First-principles data

compound  space group  case  method  remark  result
IO$_3$Rb  Pmn2$_1$  -  r2SCAN meta-GGA  -  nearest neighbours (I–O) 1.82 Å; nearest neighbours (Rb–O) 3.10 Å
F$_6$MnPbZn  P$\bar{3}$1c  -  HSE06 hybrid DFT  -  computed band gap 4.49 eV
Hf$_2$MgPd$_3$  P4/mmm  -  r2SCAN meta-GGA  -  quadrupole coupling size (Hf) 23.4 MHz; highest NQR line (Hf) 5.00 MHz
LaCo2Ga2B  P4/mmm  -  r2SCAN meta-GGA  -  unscreened plasma energy of free electrons 3.34 eV; least unscreened plasma energy over polarisations 2.60 eV; lowest plasmon 14.44 eV; sunlight absorbed by an opaque piece 50 %; daylight through a 10 nm film 28 %; width of hyperbolic range 0.00 eV
AlHPuSi  P$\bar{6}$m2  -  r2SCAN meta-GGA  -  field gradient Vzz (H) -0.07 ×10²¹ V/m²; field gradient's asymmetry (H) 0.42; quadrupole coupling size (H) 0.0046 MHz; highest NQR line (H) 0.004 MHz
O$_4$SnZn$_2$  Cmmm  hole transport  r²SCAN+SOC  The undoped crystal's own electrons and holes change the coefficient by 10 μV/K or more up to 10¹⁸ per cm³ at 900 K, and the second set's often at heavier doping and lower temperature too. Those values hang on the gap, and on giving electrons and holes the same relaxation time. r2SCAN usually makes a gap too narrow. HSE06 gives these bands a gap of 2.49 eV  Seebeck coefficient at 900 K (doping 1e+18 per cm³) 814 μV/K; Seebeck coefficient at 900 K (doping 1e+19 per cm³) 638 μV/K; Seebeck coefficient at 900 K (doping 1e+20 per cm³) 440 μV/K; Seebeck coefficient at 900 K (doping 1e+21 per cm³) 241 μV/K
O$_9$TiV$_3$  Cc  -  r²SCAN+U shifted to the HSE06 gap  -  refractive index at 589 nm (at 14° from a) 2.52; refractive index at 589 nm (along b) 3.11; refractive index at 589 nm (at 23° from c) 3.13
Ga$_3$In$_3$P$_4$Sb$_2$  P3m1  +4.5% shear strain between [11-20] and [1-100]  HISS+SOC  doubtful: so small a gap may close between the k-points  computed band gap 0.03 eV